DFT results

According to HSE06, N on S's site in Hf2N2S (P-3m1) has an acceptor level (1-/0) above Ev of 0.01 eV and an acceptor level (1-/0) below Ec of 1.75 eV. According to r2SCAN+rVV10, KLiAl2I8 (P-3) has a number of electrons in occupied 3p states per K atom of 6.0, a normalized first moment of the occupied K 3p projected density of states about the VBM of -13.28 eV, a number of electrons in occupied 3p states per Al atom of 1.8, a number of electrons in occupied 5p states per I atom of 5.3 and a normalized first moment of the occupied I 5p projected density of states about the VBM of -1.33 eV.